Simulation summary

Formula; Symmetry; Method; Rms displacement at 298 K (Sn, c) [Å]; Rms displacement at 298 K (Sn, perpendicular to c) [Å]
ScNbNi2Sn2; R3m; r2SCAN meta-GGA; 0.066; 0.065